Calculated properties

Within r2SCAN with independent particles and HSE06's gap, at 589 nm, ordered Ga$_{0.5}$Al$_{0.5}$Se [R3m] (gap: HSE06, wavelength: 589, thickness: 500) is found to have a refractive index at 589 nm, if that lies below the direct gap of 2.83 and a birefringence at 589 nm, if that lies below the direct gap of 0.007.
Within r2SCAN with independent particles and G0W0's gap, at 589 nm, Na3Nb3O6(BO3)2 [Cc] (gap: G0W0, wavelength: 589, thickness: 500) is found to have a refractive index at 589 nm, if that lies below the direct gap of 1.97 and a birefringence at 589 nm, if that lies below the direct gap of 0.015.
Within r2SCAN+rVV10 with independent particles and HSE06's gap, at 589 nm, K2Lu2HfO6 [C2/m] (gap: HSE06, wavelength: 589, thickness: 500) is found to have a refractive index at 589 nm, if that lies below the direct gap of 1.83 and a birefringence at 589 nm, if that lies below the direct gap of 0.104.
Within r2SCAN with independent particles and HSE06's gap, at 589 nm, CaBeB$_{2}$O$_{5}$ [I$\bar{4}$] (gap: HSE06, wavelength: 589, thickness: 500) is found to have a refractive index at 589 nm, if that lies below the direct gap of 1.52 and a birefringence at 589 nm, if that lies below the direct gap of 0.018.